We ran r2SCAN on Ta4AuSiC2 (space group P-6m2) and found that its 5d-projected local density of states at the Fermi level per eV per tantalum atom is 0.46, its 5d-projected local density of states at the Fermi level per eV per gold atom is 0.17, its 3p-projected local density of states at the Fermi level per eV per silicon atom is 0.40 and its 2p-projected local density of states at the Fermi level per eV per carbon atom is 0.12.